formula	space group	case	method	remark	result
ZrAl3(001) (I4/mmm)/ThOTe(001) (P4/nmm) interface	-	-	r2SCAN+rVV10	-	minimum distance across the interface d_min 3.07 Å; interface dipole -0.36 eV
Ni3Ga4	Ia-3d	Ni 2p core level, reference: NiAl, in space group 221	r2SCAN	-	core-electron binding energy (CEBE) measured from the Fermi level 852.79 eV; core-level shift -0.01 eV; core-level shift in the initial-state approximation 0.06 eV; final-state contribution to the core-level shift -0.07 eV
Li2PdO2	Immm	Cl_O defect, optimal growth conditions for forming the defect	r2SCAN with HSE06 band edges	further charges may be stable	formation energy E_f of the defect with charge +1 for a Fermi level at the top of the valence band 1.21 eV; formation energy E_f of the defect with charge 0 for a Fermi level at the top of the valence band 3.30 eV
ordered TlI0.25Br0.75	Cmmm	-	r2SCAN+rVV10	-	ΔE_hull 36 meV atom⁻¹; crystal binding energy relative to isolated atoms 2.78 eV atom⁻¹; density 6.56 g cm⁻³; energy of formation including the spin-orbit interaction -0.777 eV atom⁻¹
CsKSn2O3	R-3m	-	r2SCAN+rVV10 shifted to the HSE06 gap	-	index of refraction at 589 nm for light polarized perpendicular to the c-axis 2.38; n_c(589 nm) 2.19
amorphous C54Si46 (density 2.310 g/cm³)	-	-	r2SCAN+rVV10	a learned potential made the glass	harmonic lattice specific heat C_V at 500 K 1.04 J/g·K; harmonic lattice specific heat C_V at 600 K 1.11 J/g·K
C10H10N12O2Zn	P2_1/c	-	r2SCAN+rVV10	-	m_e* 4.30 m_e
MgHg2CdGe2Si2P8	P-4	-	r2SCAN	-	modulus of rigidity 41 GPa
Sc3PdAl3Si2	P-62m	-	r2SCAN	-	real dielectric function ε_1(633 nm) 9.7; imaginary part of the dielectric constant at a wavelength of 633 nm 22
(100)-oriented MnTiF6 surface	Fm-3m	F termination above MnTiF4, from the bulk band edges	HSE06	-	E_vac − E_CBM 4.48 eV
Ca3Pd2Au4	C2/m	-	r2SCAN	-	plasma frequency 4.49 eV; square root of the mean-square Fermi velocity 6.65 ×10⁵ m/s; product of electrical resistivity ρ and carrier mean free path λ 17.3 ×10⁻¹⁶ Ω m²; minimum unscreened plasma frequency 3.03 eV; max. plasma freq. 5.11 eV; resistivity × MFP along the best axis 13.8 ×10⁻¹⁶ Ω m²
Hg5SeTe4	I-4m2	-	PBEsol	-	cell volume per atom 33.3 Å³ per atom
SrLa	P-3	-	r2SCAN	-	cell volume per atom 47.2 Å³ per atom
anti-ThCr2Si2-type Ho2BiO2	-	-	r2SCAN	-	Fermi-level DOS projected onto Ho 5d orbitals (per eV per Ho atom) 0.051; Fermi-level DOS projected onto Bi 6s orbitals (per eV per Bi atom) 0.015; Fermi-level DOS projected onto Bi 6p orbitals (per eV per Bi atom) 0.40; Fermi-level DOS projected onto O 2p orbitals (per eV per O atom) 0.010
KBeScSe3	Cmcm	-	r2SCAN	-	electron effective mass along a 0.36 m_e; m_e* along c 1.7 m_e; electron effective mass along the b axis 2.7 m_e
Sr2ScOsO6	Fm-3m	-	r2SCAN	-	heat of formation -2.78 eV atom⁻¹
AlAs(110) (F-43m)/ZnSnP2(110) (I-42d) heterojunction, lattice match 4	-	-	r2SCAN+rVV10	this method missed its lab check	valence band offset of the film with respect to the substrate -0.24 eV; conduction band offset of the film with respect to the substrate 0.14 eV
Ce3Th3O11	Pm	-	r2SCAN+U	-	mean Ce Bader volume 17.8 Å3; mean Th Bader volume 17.3 Å3; mean O Bader volume 14.1 Å3
NbVW	P-3m1	under +3.6% shear between [0001] and [1-100]	PBEsol	-	lowest ω_opt(Γ) (< 0 if imaginary) 131.7 cm-1
Ca2Si	Fm-3m	-	r2SCAN	-	lowest ω_opt(Γ) (< 0 if imaginary) 194.0 cm-1
LiZrSe2	P-3m1	+1.5% uniaxial deformation along [0001]	PBEsol	-	cell volume per atom 19.5 Å³ per atom
ThPa2Te2	I4/mmm	-	r2SCAN+rVV10	-	calculated band gap E_g 0.00 eV
Rb2NpBr4Cl2	C2/m	-	r2SCAN+U	-	EFG tensor eigenvalue V_zz for Rb -1.39 ×10²¹ V/m²; asymmetry parameter η of the Rb EFG tensor 0.02; Rb quadrupolar coupling constant C_Q (absolute value) 4.48 MHz; position of the highest-frequency peak in the rubidium NQR spectrum 2.24 MHz; EFG tensor eigenvalue V_zz for Br 10.4 ×10²¹ V/m²; asymmetry parameter η of the Br EFG tensor 0.35
Hf2BN	Cmcm	-	r2SCAN	-	ρ × λ (worst axis) 21.2 ×10⁻¹⁶ Ω m²
CdCN2	R-3m	-	PET-OMAD-S (machine-learned potential)	-	lowest ω_opt(Γ) (< 0 if imaginary) 191.7 cm-1
Ga3AlP3As	R3m	-	vdW-DF-cx	-	calculated lowest direct bandgap 1.510 eV
La2Co2O5	Pnma	-	r2SCAN+U	-	La 5d electron count per atom (filled states) 1.2; lanthanum 5d band centre (filled states only, valence band top at zero) -3.58 eV; La 4f electron count per atom (filled states) 0.2; lanthanum 4f band centre (filled states only, valence band top at zero) -2.52 eV; Co 3d electron count per atom (filled states) 7.2; cobalt 3d band centre (filled states only, valence band top at zero) -2.90 eV
NaInP2S6	Fdd2	-	r2SCAN+rVV10	-	E(VB) − E(VB−1) 0.00 eV
CrAmO3	Pnma	-	r2SCAN+U	-	300 K effective density of valence-band states N_V 1.1e+20 cm⁻³; valence-band separation E_v1 − E_v2 within the VBM spin channel 0.07 eV; depth of the opposite-spin valence-band top below the VBM 1.13 eV
Mg6Ag2Ga	Immm	-	r2SCAN	-	unscreened plasma energy of the conduction electrons 5.10 eV; smallest eigenvalue of the unscreened plasma frequency tensor 4.66 eV; lowest plasmon energy ħω_pl 10.37 eV; −ε_1/ε_2 at 633 nm 1.6; opaque-surface solar absorptance α_sol 17 %; luminous transmittance of a 10 nm thick film 20 %
K4Mo2O7(O2)	Cm	-	G0W0 from r2SCAN	-	smallest direct quasiparticle gap from G0W0 on top of r2SCAN 6.47 eV; difference between the direct and fundamental band gaps (G0W0 from r2SCAN) 0.00 eV
Mg2ZrRh2	Cmmm	-	r2SCAN	-	abs. cross section per particle volume (small sphere in water, 400–700 nm) 20 μm²/μm³; abs. cross section per particle volume (small sphere in water, 700–1350 nm) 4.7 μm²/μm³